First-principles data

crystal; space group; functional; result
CrNi; P4/mmm; r2SCAN meta-GGA; "interband ε2 (3 eV) 22; interband ε2 (5 eV) 7.8"
CaCu₂Al₂; I4/mmm; r2SCAN meta-GGA; "interband ε2 (0.5 eV) 45; interband ε2 (0.75 eV) 50; interband ε2 (1 eV) 24; interband ε2 (1.25 eV) 18; interband ε2 (1.5 eV) 15; interband ε2 (2 eV) 11"
CuMn₅S₈; F4̄3m; r2SCAN meta-GGA; "interband ε2 (0.5 eV) 40; interband ε2 (0.75 eV) 9.2; interband ε2 (1 eV) 4.8; interband ε2 (1.25 eV) 8.1; interband ε2 (1.5 eV) 9.8; interband ε2 (2 eV) 9.3"
Ta2PtSe4S2; C2/m; r2SCAN+rVV10; "interband ε2 (3 eV) 8.5; interband ε2 (5 eV) 11"
TiNbFe₂; P4/mmm; r2SCAN meta-GGA; "interband ε2 (0.5 eV) 40; interband ε2 (0.75 eV) 27; interband ε2 (1 eV) 29; interband ε2 (1.25 eV) 33; interband ε2 (1.5 eV) 29; interband ε2 (2 eV) 21"
LaMg₂GaSi; I4mm; r2SCAN meta-GGA; "interband ε2 (0.5 eV) 69; interband ε2 (0.75 eV) 37; interband ε2 (1 eV) 21; interband ε2 (1.25 eV) 23; interband ε2 (1.5 eV) 19; interband ε2 (2 eV) 19"
CaPd2GaSi; P4/nmm; r2SCAN meta-GGA; "interband ε2 (0.5 eV) 92; interband ε2 (0.75 eV) 51; interband ε2 (1 eV) 26; interband ε2 (1.25 eV) 19; interband ε2 (1.5 eV) 18; interband ε2 (2 eV) 8.5"
NbNiAuAl; P4mm; r2SCAN meta-GGA; "interband ε2 (3 eV) 16; interband ε2 (5 eV) 11"
TaCoNiZn; F-43m; r2SCAN meta-GGA; "interband ε2 (0.5 eV) 11; interband ε2 (0.75 eV) 17; interband ε2 (1 eV) 18; interband ε2 (1.25 eV) 19; interband ε2 (1.5 eV) 23; interband ε2 (2 eV) 32"
V5Pt; C2/m; r2SCAN meta-GGA; "interband ε2 (3 eV) 26; interband ε2 (5 eV) 8.2"
Ba₂CaMg₉; R3̄m; r2SCAN meta-GGA; "interband ε2 (3 eV) 6.4; interband ε2 (5 eV) 1.5"
Ca₂CuAu₇; P4̄m2; r2SCAN meta-GGA; "interband ε2 (0.5 eV) 73; interband ε2 (0.75 eV) 34; interband ε2 (1 eV) 23; interband ε2 (1.25 eV) 19; interband ε2 (1.5 eV) 14; interband ε2 (2 eV) 11"